Calculations on Na$_{6}$OSBr$_{2}$ in Fm$\bar{3}$m, no. 225 with DFT-r2SCAN yield a volume per atom of 23 A^3/atom.